We ran GGA-PBEsol on rock-salt CsH and found that its conventional cell volume is 244.6 Å³ and its number of formula units Z is 4.
We ran vdW-DF3-opt2 on triclinic Hg₂PtI₆ (mercury platinum iodide) (space group P-1) and found that its unit cell volume (9 atoms) is 326.3 Å³ and its volume per atom is 36.26 Å³.
When rhombohedral PbTiS₃ (lead titanium sulfide) (space group R3m) is calculated with DFT-LDA, the unit cell volume (hexagonal axes, Z = 3) is 305.6 Å³.
We ran r²SCAN on triclinic Mn₃S₄ (manganese sulfide) (space group P-1) and found that its cell volume V (14 atoms) is 285.5 Å³.
When monoclinic CoMn₂F₆ (cobalt manganese fluoride) (space group C2/c) is calculated with r²SCAN+U, the conventional cell volume (36 atoms) is 418.0 Å³.
When Ga2B (space group I4/mmm) is calculated with r²SCAN, the unit cell volume (12 atoms) is 184.6 Å³ and the volume per atom is 15.38 Å³.
We ran OFR2 on hexagonal Mg₂RhAl intermetallic (space group P6₃/mmc) and found that its conventional cell volume (Z = 2) is 137.8 Å³.
When tetragonal Ti₂NiPd₅ intermetallic (space group I4/mmm) is calculated with EAM (force field), the unit-cell volume is 244.7 Å³ and the number of formula units Z is 2.
When orthorhombic Mo₂PdSi₃ (molybdenum palladium silicide) (space group Amm2) is calculated with r²SCAN, the volume of the unit cell is 168.1 Å³ and the number of formula units Z is 2.
We ran MS-PBEl on tetragonal Mo₂Ru₃RhSi₂ (molybdenum ruthenium rhodium silicide) (space group I4mm) and found that its conventional cell volume is 214.7 Å³, its number of atoms in the cell is 16 and its volume per atom is 13.42 Å³.
We ran BEEF-vdW on cubic Laves phase LaAl₂ and found that its volume of the conventional unit cell (Z = 8) is 538.8 Å³.
We ran TM on tetragonal Zn₂SiO₄ (space group I4/mmm) and found that its volume of the conventional unit cell (Z = 2) is 129.6 Å³ and its volume per atom is 9.260 Å³.
We ran r²SCAN on rhombohedral Li₃CaFeN₃ (lithium calcium iron nitride) (space group R-3) and found that its volume of the conventional unit cell (hexagonal axes) is 519.8 Å³ and its number of atoms in the cell is 48.
When tetragonal V₇Mo intermetallic (space group P4/mmm) is calculated with r²SCAN, the volume of the unit cell is 108.2 Å³ and the number of atoms in the cell is 8.
When tetragonal MoRu₂Ni intermetallic (space group P4/mmm) is calculated with HSE12s, the unit cell volume is 51.52 Å³ and the number of atoms in the cell is 4.
When trigonal Cd₂Hg₂SSe₃ (space group P3m1) is calculated with GGA-PBEsol, the conventional cell volume is 220.9 Å³ and the number of formula units Z is 1.
We ran r²SCAN+rVV10 on TlThF5 (space group P21/c) and found that its volume of the conventional unit cell is 446.3 Å³, its number of atoms in the cell is 28 and its volume per atom is 15.94 Å³.
We ran DFT-LDA on hexagonal SiC (space group P-6m2) and found that its volume of the conventional unit cell is 17.84 Å³ and its number of atoms in the cell is 2.
We ran HSE on TlBi7In3IrTa4O28 (space group P1) and found that its volume of the conventional unit cell (44 atoms) is 620.0 Å³.
We ran GGA-PBE on trigonal Cs₃Bi₂Br₉ (cesium bismuth bromide) (space group P-3m1) and found that its unit cell volume is 590.2 Å³ and its number of formula units Z is 1.
When tetragonal TlInSe₂ is calculated with PET-OMAD-S (machine-learned potential), the unit cell volume (Z = 4) is 434.1 Å³.
When CdHgC4N4Se3S (space group P1) is calculated with GGA-PBEsol, the conventional cell volume is 321.8 Å³ and the number of atoms in the cell is 14.
When rhombohedral PbSn₄Se₅ (lead tin selenide) (space group R-3m) is calculated with GGA-PBEsol, the unit cell volume (hexagonal axes) is 801.1 Å³ and the number of formula units Z is 3.
We ran r²SCAN on Ta4Fe3 (space group P6/mmm) and found that its unit cell volume (Z = 1) is 104.9 Å³.